compound & symmetry & case & theory & remark & result \\
\hline
cubic double perovskite Ba$_{2}$MgWO$_{6}$ & - & p-type carriers & r2SCAN + spin-orbit coupling & - & Seebeck coefficient at 300 K (doping 1e+18 per cm³) 756 μV/K; Seebeck coefficient at 300 K (doping 1e+19 per cm³) 558 μV/K; Seebeck coefficient at 300 K (doping 1e+20 per cm³) 361 μV/K; Seebeck coefficient at 300 K (doping 1e+21 per cm³) 174 μV/K \\
K4TlY3O8 & R-3m & - & r2SCAN meta-GGA & - & formation energy -2.54 eV/atom \\
Sr$_{2}$CuWO$_{6}$ & C2/m & - & r2SCAN meta-GGA & - & electron density of states mass 8.3 m_e; effective density of conduction states at 300 K 6e+20 per cm³; distance to the next conduction band of its spin 1.40 eV; hole mass 2.2 m_e; hole density of states mass 4.8 m_e; effective density of valence states at 300 K 2.7e+20 per cm³ \\
orthorhombic P(010)/cubic LaAlO$_{3}$(110) interface & - & - & r2SCAN+rVV10 with HSE06 band edges & - & valence offset (film less substrate) 2.66 eV; conduction offset (film less substrate) -1.82 eV \\
ZrNBr/CdPSe$_{3}$ bilayer & - & - & HSE06 with r2SCAN's spin-orbit shift & - & calculated lower sheet's gap 2.37 eV; calculated upper sheet's gap 2.58 eV \\
Nb$_{6}$RuZn & Pm$\bar{3}$ & - & r2SCAN meta-GGA & - & absorption of a small sphere in water (400 to 700 nm) 9.8 μm²/μm³; absorption of a small sphere in water (700 to 1350 nm) 2.5 μm²/μm³ \\
SrLaAuSTe$_{2}$ & Cmcm & under biaxial strain of +1.6% in the (001) plane & PET-OMat-S (machine-learned potential) & - & energy relative to the unstrained cell 3.682 meV/atom; mean in-plane stress, positive in tension 1.206 GPa \\
Rb2Er2ZrS6 & C2/m & - & HSE06 hybrid DFT & 4f levels left out & calculated least direct gap 3.16 eV \\
La$_{4}$CoZn$_{2}$ & P2$_{1}$/m & - & r2SCAN meta-GGA & - & field gradient Vzz (Co) 14.5 ×10²¹ V/m²; field gradient's asymmetry (Co) 0.17; quadrupole coupling size (Co) 147 MHz; highest NQR line (Co) 31.4 MHz \\
TaFeIrPt & Pmmm & - & r2SCAN meta-GGA & - & sizes of spin moments (with spin-orbit coupling, Ta) 0.39 μB; sizes of spin moments (with spin-orbit coupling, Fe) 2.61 μB; net spin moment (with spin-orbit coupling) 1.99 μB per formula unit \\
Nb$_{3}$Si$_{2}$ & P4/mbm & Rh$_{Si}$, 1 of 12 replaced & r2SCAN+SOC & - & substitution energy 0.62 eV \\
ordered Mg$_{0.5}$Hg$_{0.5}$SnP$_{2}$ & I$\bar{4}$ & - & HSE06 hybrid DFT & - & volume 25.1 Å³/atom \\